Calculated properties

| compound | symmetry | theory | remark | formation energy [eV per atom] |
|---|---|---|---|---|
| SrTe2Br | Cmcm | r2SCAN+rVV10 | - | -1.38 |
| Sn6Mn6Sm | P6/mmm | r²SCAN | - | -0.20 |
| NiPt2Zn3Sn3 | I-4m2 | r²SCAN | - | -0.38 |
| Ga2MnS4 | I-4 | PW91 | doubtful: it includes the strain energy of another functional's geometry | -0.76 |